Calculated properties

When Be2Zn2TeS3 (Pm, No. 6) is calculated with DFT-PBEsol, the bulk modulus K is 76 GPa.